According to Meep, on r2SCAN+rVV10, the Sr-Hg-Sn compound SrHgSn (space group #194) (gap: HSE06, wavelength: 207, period: 100, width: 30, height: 150) has a wire-grid extinction ratio at 207 nm of 15.6 dB and a wire-grid transmittance at 207 nm of 31 %.